Crystal & Symmetry & Case & Method & Remark & Barrier to splitting gaseous CO2 in r2SCAN [eV] \\
\hline
Zn$_{2}$SnSiAs$_{4}$ & I$\bar{4}$ & (100) face & DFT (r2SCAN) & on (100), C next to Sn and Zn, O to Sn & 0.823 \\